DFT results

According to MACE-MPA-0 (machine-learned potential), SrGaTaSe₅ (C2/c) has a formation energy of -0.91 eV/atom. According to HSE06, the O–Hf complex (O_N–Hf_Si) in beta-silicon nitride (remark: shallow levels aren't counted) has a most positive stable charge state of 1 e and a lowest charge at which the defect is stable of -3 e. According to r2SCAN+rVV10, MgPb₂SnTeS₃ (Pm) (remark: doubtful: the gap is so narrow that the bands may be inverted) has a hole effective mass (harmonic mean over directions) of 0.155 m_e. At the r2SCAN level, Pa(SO4)2I (P-3m1) shows a me* in the ab plane of 26 m_e and a me* along c of 1.9 m_e. At the r2SCAN level, Y₄RhZn₂Al (R-3m) shows an occupation n_4d per Y atom of 2.3, a mean energy of the filled yttrium 4d states measured from the Fermi level of -2.00 eV, an occupation n_4d per Rh atom of 8.4, a mean energy of the filled rhodium 4d states measured from the Fermi level of -2.46 eV, an occupation n_3d per Zn atom of 9.9 and a mean energy of the filled zinc 3d states measured from the Fermi level of -7.35 eV. At the r2SCAN+rVV10 level, a neutral Ge vacancy in GeAs2 (Pbam) (site 4g at 0.08 0.14 0, Ge-rich) (remark: ends as As on Ge's site beside a vacancy of As) shows a change in total magnetization of 0.0 μB. According to r2SCAN+rVV10, Cs₂CdSiO₄ (Pca2₁) has a shear modulus of 21 GPa and a Young's modulus of 56 GPa. According to r2SCAN, LaScRuGe₂ (I-4m2) has a mean Bader atomic volume of lanthanum of 22.1 Å^3, a mean Bader atomic volume of scandium of 11.0 Å^3, a mean Bader atomic volume of ruthenium of 23.6 Å^3 and a mean Bader atomic volume of germanium of 22.5 Å^3.